DFT results

Within DFT (r2SCAN), Ta3AuN (Cmcm) is found to have an occupation n_5d per Ta atom of 3.8, a band center ε_5d − E_F of occupied Ta states of -2.90 eV, an occupation n_5d per Au atom of 9.4, a band center ε_5d − E_F of occupied Au states of -5.69 eV, an occupation n_2p per N atom of 4.0 and a band center ε_2p − E_F of occupied N states of -6.87 eV.

Within r2SCAN+rVV10, AlC3N3Cl6 (P-1) is found to have an occupation n_3p per Al atom of 0.9, an occupied Al 3p band centre relative to the VBM of -2.57 eV, an occupation n_2p per C atom of 1.9, an occupied C 2p band centre relative to the VBM of -6.31 eV, an occupation n_2p per N atom of 3.7 and an occupied N 2p band centre relative to the VBM of -4.57 eV.

Within DFT (r2SCAN), Al2CuY (R-3m) is found to have an occupation n_4d per Y atom of 2.2, a band center ε_4d − E_F of occupied Y states of -1.94 eV, an occupation n_3d per Cu atom of 9.7, a band center ε_3d − E_F of occupied Cu states of -3.50 eV, an occupation n_3p per Al atom of 2.5 and a band center ε_3p − E_F of occupied Al states of -3.13 eV.

Within DFT (r2SCAN), SnZn2Rh4Ti (P4/mmm) is found to have an occupation n_5s per Sn atom of 1.3, a band center ε_5s − E_F of occupied Sn states of -9.14 eV, an occupation n_5p per Sn atom of 2.9 and a band center ε_5p − E_F of occupied Sn states of -4.76 eV.

C9H21CuIN3 (P-1) was studied in r2SCAN+rVV10, where its occupation n_2p per N atom equals 3.6, its occupied N 2p band centre relative to the VBM equals -5.70 eV, its occupation n_1s per H atom equals 0.7, its occupied H 1s band centre relative to the VBM equals -6.31 eV, its occupation n_3d per Cu atom equals 9.8 and its occupied Cu 3d band centre relative to the VBM equals -1.41 eV.

Within DFT (r2SCAN), Al3CuIrCoHf3 (P-6) is found to have an occupation n_3d per Cu atom of 9.7, a band center ε_3d − E_F of occupied Cu states of -4.28 eV, an occupation n_3p per Al atom of 2.4 and a band center ε_3p − E_F of occupied Al states of -3.39 eV.

Within r2SCAN+rVV10, La2YScO (P4/mmm) is found to have an occupation n_5d per La atom of 2.4, a band center ε_5d − E_F of occupied La states of -1.07 eV, an occupation n_4f per La atom of 0.1, a band center ε_4f − E_F of occupied La states of -1.42 eV, an occupation n_4d per Y atom of 1.8 and a band center ε_4d − E_F of occupied Y states of -1.54 eV.

Within r2SCAN+rVV10, BiRhSr2N (P4/mmm) is found to have an occupation n_2p per N atom of 4.2 and a band center ε_2p − E_F of occupied N states of -4.13 eV.

Within DFT (r2SCAN), CaYCuGa (F-43m) is found to have an occupation n_4p per Ga atom of 2.9 and a band center ε_4p − E_F of occupied Ga states of -1.47 eV.

Within DFT (r2SCAN), SnRh4Mg3 (R-3m) is found to have an occupation n_4d per Rh atom of 8.7, a band center ε_4d − E_F of occupied Rh states of -2.06 eV, an occupation n_5s per Sn atom of 1.3, a band center ε_5s − E_F of occupied Sn states of -8.31 eV, an occupation n_5p per Sn atom of 2.8 and a band center ε_5p − E_F of occupied Sn states of -3.90 eV.

YSc5Ni2 (Cmcm) was studied in DFT (r2SCAN), where its occupation n_4d per Y atom equals 2.2, its band center ε_4d − E_F of occupied Y states equals -1.44 eV, its occupation n_3d per Sc atom equals 1.9, its band center ε_3d − E_F of occupied Sc states equals -1.32 eV, its occupation n_3d per Ni atom equals 8.9 and its band center ε_3d − E_F of occupied Ni states equals -2.25 eV.

IrBaAs (P213) was studied in r2SCAN+rVV10, where its occupation n_4p per As atom equals 3.9 and its band center ε_4p − E_F of occupied As states equals -3.80 eV.

Within DFT (r2SCAN), V4Bi6CaO20 (P-1) is found to have an occupation n_6s per Bi atom of 1.7, an occupied Bi 6s band centre relative to the VBM of -7.90 eV, an occupation n_6p per Bi atom of 1.3, an occupied Bi 6p band centre relative to the VBM of -3.55 eV, an occupation n_3d per V atom of 3.0 and an occupied V 3d band centre relative to the VBM of -3.37 eV.

NH4B11O16(OH)2 (C2/c) was studied in r2SCAN+rVV10, where its occupation n_2p per O atom equals 4.9 and its occupied O 2p band centre relative to the VBM equals -3.10 eV.

BeRb2Cs2As2 (R-3m) was studied in r2SCAN+rVV10, where its occupation n_4p per As atom equals 4.4 and its occupied As 4p band centre relative to the VBM equals -0.91 eV.

Within DFT (r2SCAN), CaBiRh2O6 (R3) is found to have an occupation n_6s per Bi atom of 1.7, a band center ε_6s − E_F of occupied Bi states of -9.01 eV, an occupation n_6p per Bi atom of 1.3, a band center ε_6p − E_F of occupied Bi states of -4.76 eV, an occupation n_4d per Rh atom of 7.2 and a band center ε_4d − E_F of occupied Rh states of -2.90 eV.

Ga2AgCuY2 (P3m1) was studied in DFT (r2SCAN), where its occupation n_4s per Ga atom equals 1.2, its band center ε_4s − E_F of occupied Ga states equals -6.51 eV, its occupation n_4p per Ga atom equals 2.6 and its band center ε_4p − E_F of occupied Ga states equals -2.12 eV.

CuSrGe (P-6m2) was studied in DFT (r2SCAN), where its occupation n_3d per Cu atom equals 9.7, its band center ε_3d − E_F of occupied Cu states equals -2.95 eV, its occupation n_4s per Ge atom equals 1.7, its band center ε_4s − E_F of occupied Ge states equals -8.11 eV, its occupation n_4p per Ge atom equals 3.8 and its band center ε_4p − E_F of occupied Ge states equals -1.80 eV.

Pb3SrI2Br6 (C2/m) was studied in r2SCAN+rVV10, where its occupation n_6s per Pb atom equals 2.0, its occupied Pb 6s band centre relative to the VBM equals -6.68 eV, its occupation n_6p per Pb atom equals 1.4, its occupation n_5p per I atom equals 5.3, its occupied I 5p band centre relative to the VBM equals -1.21 eV and its occupation n_4p per Br atom equals 5.5.

La5Sb2Te2 (Cmce) was studied in r2SCAN+rVV10, where its occupation n_5p per Sb atom equals 3.5, its band center ε_5p − E_F of occupied Sb states equals -2.74 eV, its occupation n_5s per Te atom equals 1.6, its band center ε_5s − E_F of occupied Te states equals -12.08 eV, its occupation n_5p per Te atom equals 4.3 and its band center ε_5p − E_F of occupied Te states equals -3.88 eV.

Within r2SCAN+rVV10, Tl2Ba2USe6 (C2/m) is found to have an occupation n_5f per U atom of 2.8, an occupied U 5f band centre relative to the VBM of -0.88 eV, an occupation n_4p per Se atom of 4.6 and an occupied Se 4p band centre relative to the VBM of -1.46 eV.

SnFe4Hf (F-43m) was studied in DFT (r2SCAN), where its occupation n_5d per Hf atom equals 3.3, its band center ε_5d − E_F of occupied Hf states equals -2.40 eV, its occupation n_3d per Fe atom equals 6.7, its band center ε_3d − E_F of occupied Fe states equals -2.43 eV, its occupation n_5s per Sn atom equals 1.4 and its band center ε_5s − E_F of occupied Sn states equals -8.41 eV.

C12H5CrF10O2P (P-1) was studied in r2SCAN+rVV10, where its occupation n_3d per Cr atom equals 5.3, its occupied Cr 3d band centre relative to the VBM equals -1.18 eV, its occupation n_1s per H atom equals 0.7, its occupied H 1s band centre relative to the VBM equals -6.85 eV, its occupation n_2p per C atom equals 2.3 and its occupied C 2p band centre relative to the VBM equals -6.42 eV.

Within DFT (r2SCAN), AlIr2LaB (Cmcm) is found to have an occupation n_5d per La atom of 2.1, a band center ε_5d − E_F of occupied La states of -2.84 eV, an occupation n_4f per La atom of 0.2, a band center ε_4f − E_F of occupied La states of -2.12 eV, an occupation n_5d per Ir atom of 8.0 and a band center ε_5d − E_F of occupied Ir states of -3.06 eV.

Na4ScIn3Si8O24 (C2) was studied in DFT (r2SCAN), where its occupation n_3p per Si atom equals 0.9, its occupied Si 3p band centre relative to the VBM equals -4.22 eV, its occupation n_2p per O atom equals 5.1 and its occupied O 2p band centre relative to the VBM equals -2.39 eV.

Al3AuLa2 (Fmmm) was studied in DFT (r2SCAN), where its occupation n_3p per Al atom equals 2.3 and its band center ε_3p − E_F of occupied Al states equals -2.00 eV.

Ca2MnV2O8·2H2O (P-1) was studied in r2SCAN+U, where its occupation n_1s per H atom equals 0.4 and its occupied H 1s band centre relative to the VBM equals -8.50 eV.

Mo3Y2Ge4 (P21/c) was studied in DFT (r2SCAN), where its occupation n_4p per Ge atom equals 2.8 and its band center ε_4p − E_F of occupied Ge states equals -3.50 eV.

Ca2HfSnN4 (P2/m) was studied in DFT (r2SCAN), where its occupation n_2p per N atom equals 4.5 and its occupied N 2p band centre relative to the VBM equals -2.12 eV.

RhPbIO6 (P312) was studied in DFT (r2SCAN), where its occupation n_5p per I atom equals 1.6, its occupied I 5p band centre relative to the VBM equals -7.51 eV, its occupation n_2p per O atom equals 4.8 and its occupied O 2p band centre relative to the VBM equals -3.98 eV.

AuPd3Sr6 (P21/m) was studied in DFT (r2SCAN), where its occupation n_4d per Pd atom equals 9.7, its band center ε_4d − E_F of occupied Pd states equals -2.71 eV, its occupation n_5d per Au atom equals 9.9 and its band center ε_5d − E_F of occupied Au states equals -4.68 eV.

Sn2TlNaI6 (R3) was studied in r2SCAN+rVV10, where its occupation n_5p per I atom equals 5.3 and its occupied I 5p band centre relative to the VBM equals -2.52 eV.